DFT results

formula & symmetry & method & remark & result \\
\hline
Cu$_{2}$Fe$_{2}$WS$_{5}$ & P1, No. 1 & r2SCAN+rVV10 & - & total moment μ$_{tot}$ 1.6 μB per formula unit \\
BaMnOsO$_{6}$ & P312, No. 149 & r2SCAN-L & another spin order may be lower & net magnetic moment 5.00 μB per formula unit \\
BaZn4As2 & Cmmm & r2SCAN+rVV10 & - & magnetic moment 0.00 μB/formula unit \\
Rh$_{2}$Si & Pnma, No. 62 & rev-vdW-DF2 & - & magnetic moment 0.00 μB per formula unit \\
La$_{2}$TiAu$_{4}$O$_{2}$ & Cmcm, No. 63 & r2SCAN & the magnetic order is undecided & magnetic moment 1.22 μB/formula unit \\
Fe$_{4}$NiP & P4/mcc, No. 124 & r2SCAN & - & total spin moment per formula unit 11.14 μB \\
Na$_{2}$CoS$_{2}$ & Ibam, No. 72 & r2SCAN & - & net moment per formula unit 0.00 μB \\
CuBeAlSi$_{2}$S$_{7}$ & P6$_{1}$, No. 169 & r2SCAN & - & net moment 0.00 μB/formula unit \\